α-GeTe, excess electron self-trapped as a small polaron
functional: r2SCAN+rVV10
remark: no self-trapped carrier was found
E_ST: 0.00 eV

cubic ErMg (100)/rhombohedral LaCuO₂ (011̄2)
functional: r2SCAN+rVV10 with HSE06 band edges
remark: this method failed a lab check: a barrier's change between two metals on one substrate; 4f levels left out
n-type barrier height: 0.512 eV
p-type barrier height: 3.30 eV